First-principles data

We ran r2SCAN+rVV10 on KTcP (space group P4/nmm) and found that its bare intraband plasma frequency ħω_p is 3.37 eV, its minimum unscreened plasma energy over polarizations is 1.68 eV, its ħω of the lowest plasmon is 6.82 eV, its absorptance averaged over the solar spectrum in the opaque limit is 59 %, its daylight transmission at 10 nm thickness is 61 % and its width of the hyperbolic region is 0.18 eV.
We ran r²SCAN on RhGa2 (space group Pnma) and found that its bare intraband plasma frequency ħω_p is 4.64 eV, its minimum unscreened plasma energy over polarizations is 3.06 eV, its ħω of the lowest plasmon is 16.62 eV, its absorptance averaged over the solar spectrum in the opaque limit is 49 %, its daylight transmission at 10 nm thickness is 23 % and its width of the hyperbolic region is 0.31 eV.
We ran r²SCAN on AlB2-type TiB2 (space group P6/mmm) and found that its bare intraband plasma frequency ħω_p is 3.73 eV, its minimum unscreened plasma energy over polarizations is 3.55 eV, its −ε_1/ε_2 at 633 nm is 0.00, its absorptance averaged over the solar spectrum in the opaque limit is 42 %, its daylight transmission at 10 nm thickness is 21 % and its width of the hyperbolic region is 0.00 eV.
When Ca2MgRh4Sb3 (space group P-4m2) is calculated with r²SCAN, the bare intraband plasma frequency ħω_p is 3.47 eV, the minimum unscreened plasma energy over polarizations is 3.24 eV, the ħω of the lowest plasmon is 15.10 eV, the −ε_1/ε_2 at 633 nm is 0.19, the absorptance averaged over the solar spectrum in the opaque limit is 42 % and the daylight transmission at 10 nm thickness is 32 %.
When Sr2Ir3As4 (space group Fmmm) is calculated with r²SCAN, the bare intraband plasma frequency ħω_p is 2.13 eV, the minimum unscreened plasma energy over polarizations is 1.93 eV, the ħω of the lowest plasmon is 16.77 eV, the absorptance averaged over the solar spectrum in the opaque limit is 59 %, the daylight transmission at 10 nm thickness is 28 % and the width of the hyperbolic region is 0.00 eV.
We ran r²SCAN on TiZn15 (space group P-6m2) and found that its bare intraband plasma frequency ħω_p is 4.80 eV, its minimum unscreened plasma energy over polarizations is 3.80 eV, its ħω of the lowest plasmon is 13.70 eV, its −ε_1/ε_2 at 633 nm is 0.49, its absorptance averaged over the solar spectrum in the opaque limit is 25 % and its daylight transmission at 10 nm thickness is 10 %.
We ran r²SCAN on TiRhPdZn (space group F-43m) and found that its bare intraband plasma frequency ħω_p is 4.47 eV, its ħω of the lowest plasmon is 12.51 eV, its absorptance averaged over the solar spectrum in the opaque limit is 46 %, its daylight transmission at 10 nm thickness is 26 % and its average interband dielectric loss factor ε″ over the 800–2500 nm band is 28.
When FePd (space group Pmma) is calculated with r²SCAN, the bare intraband plasma frequency ħω_p is 6.48 eV, the minimum unscreened plasma energy over polarizations is 6.23 eV, the −ε_1/ε_2 at 633 nm is 0.20, the absorptance averaged over the solar spectrum in the opaque limit is 36 %, the daylight transmission at 10 nm thickness is 21 % and the width of the hyperbolic region is 0.00 eV.
When TaRh4Zn3 (space group P4/mmm) is calculated with r²SCAN, the bare intraband plasma frequency ħω_p is 3.68 eV, the minimum unscreened plasma energy over polarizations is 3.49 eV, the ħω of the lowest plasmon is 15.09 eV, the absorptance averaged over the solar spectrum in the opaque limit is 46 %, the daylight transmission at 10 nm thickness is 17 % and the width of the hyperbolic region is 0.00 eV.
When SrCa2F (space group Fd-3m) is calculated with r2SCAN+rVV10, the bare intraband plasma frequency ħω_p is 2.65 eV, the ħω of the lowest plasmon is 4.08 eV, the transparency bandwidth above the plasmon resonance is 0.16 eV, the −ε_1/ε_2 at 633 nm is 0.91, the absorptance averaged over the solar spectrum in the opaque limit is 33 % and the daylight transmission at 10 nm thickness is 66 %.
We ran r²SCAN on VFeNiRh (space group Pmmm) and found that its bare intraband plasma frequency ħω_p is 4.10 eV, its minimum unscreened plasma energy over polarizations is 4.03 eV, its ħω of the lowest plasmon is 10.98 eV, its absorptance averaged over the solar spectrum in the opaque limit is 36 %, its daylight transmission at 10 nm thickness is 8 % and its width of the hyperbolic region is 0.00 eV.
When Ti2Ga3 (space group Fdd2) is calculated with r²SCAN, the bare intraband plasma frequency ħω_p is 3.19 eV, the minimum unscreened plasma energy over polarizations is 2.59 eV, the ħω of the lowest plasmon is 15.90 eV, the absorptance averaged over the solar spectrum in the opaque limit is 46 %, the daylight transmission at 10 nm thickness is 26 % and the width of the hyperbolic region is 0.00 eV.
When LaMg4Ir (space group Pmma) is calculated with r²SCAN, the bare intraband plasma frequency ħω_p is 3.42 eV, the minimum unscreened plasma energy over polarizations is 2.71 eV, the ħω of the lowest plasmon is 11.16 eV, the −ε_1/ε_2 at 633 nm is 0.66, the absorptance averaged over the solar spectrum in the opaque limit is 37 % and the daylight transmission at 10 nm thickness is 35 %.
When SrMo6S8 (space group R-3) is calculated with r²SCAN, the bare intraband plasma frequency ħω_p is 0.97 eV, the minimum unscreened plasma energy over polarizations is 0.88 eV, the ħω of the lowest plasmon is 20.11 eV, the absorptance averaged over the solar spectrum in the opaque limit is 64 %, the daylight transmission at 10 nm thickness is 30 % and the width of the hyperbolic region is 0.00 eV.
We ran r²SCAN on TiVMnFe (space group P4mm) and found that its bare intraband plasma frequency ħω_p is 4.84 eV, its minimum unscreened plasma energy over polarizations is 4.66 eV, its ħω of the lowest plasmon is 15.67 eV, its absorptance averaged over the solar spectrum in the opaque limit is 43 %, its daylight transmission at 10 nm thickness is 23 % and its width of the hyperbolic region is 0.00 eV.
We ran r²SCAN on TaNbGe (space group Pnma) and found that its bare intraband plasma frequency ħω_p is 3.23 eV, its minimum unscreened plasma energy over polarizations is 2.70 eV, its ħω of the lowest plasmon is 20.18 eV, its absorptance averaged over the solar spectrum in the opaque limit is 43 %, its daylight transmission at 10 nm thickness is 20 % and its width of the hyperbolic region is 0.00 eV.